Computed values

* In3Al3N2As4 (P3m1), neutral In vacancy (next to 3 N), 36-atom cell, from the pure elements: DFT-HSE06 (remark: doubtful: it includes the strain energy of another functional's geometry) ΔE<sub>f</sub> 4.79 eV
* CuSi<sub>2</sub>P<sub>3</sub> (Cc), Si antisite on the P site (Si<sub>P</sub>), site at 0.12 0.25 0.88, multiplicity 4, Wyckoff letter a: r2SCAN with HSE06 band edges transition level ε(0/−1) measured from the VBM 0.05 eV, transition level ε(0/−1) measured down from the CBM 0.93 eV
* ZrAl<sub>2</sub>Si (I4/mmm): DFT-r2SCAN worst-axis ρ<sub>0λ</sub> 14.9 ×10⁻¹⁶ Ω m²
* β′-NbRu(110)/monoclinic Y<sub>2</sub>SiO<sub>5</sub>(20-1) junction: r2SCAN+rVV10 smallest cross-interface atomic separation 1.99 Å, interface dipole 1.75 eV
* Ag<sub>2</sub>AuGaF<sub>6</sub> (C2/m): DFT-r2SCAN distance to the convex hull 42 meV/atom, crystal binding energy relative to isolated atoms 3.52 eV/atom, D<sub>calc</sub> 7.08 g/cm3, heat of formation with spin-orbit effects included -1.787 eV/atom
* molybdenum mononitride (MoN) (R3m), in the TiN lattice: DFT-r2SCAN N(E) within ~0.2 eV of E<sub>F</sub> 0.395 states/eV per atom, average v<sub>F</sub> 5.819 10⁵ m/s, isotropically averaged Drude plasma energy 6.216 eV, ab-plane unscreened plasma frequency 7.128 eV, c-axis Drude plasma frequency 3.782 eV, mean ρ<sub>0</sub> × λ over crystal directions 7.881 10⁻¹⁶ Ω m²
* Ra<sub>2</sub>EuWO<sub>6</sub> (Fm-3m): DFT-r2SCAN interband ε<sub>2</sub> at 3 eV 0.02, interband ε<sub>2</sub> at 5 eV 7.3
* ZrCoPdAl (F-43m): DFT-r2SCAN partial DOS of Zr 4d states at E<sub>F</sub> per eV and Zr atom 0.53, partial DOS of Co 3d states at E<sub>F</sub> per eV and Co atom 0.23, partial DOS of Pd 4d states at E<sub>F</sub> per eV and Pd atom 0.22, partial DOS of Al 3p states at E<sub>F</sub> per eV and Al atom 0.26